First-principles data

compound & symmetry & functional & volume per atom [Å³ per atom] \\
\hline
La$_6$Ag$_2$CN & P2$_1$/c & r2SCAN & 26.8 \\